NiCuTe (space group F-43m) was studied in PBEsol+DMFT, where its electronic heat capacity coefficient γ equals 4.398 mJ/(mol K²).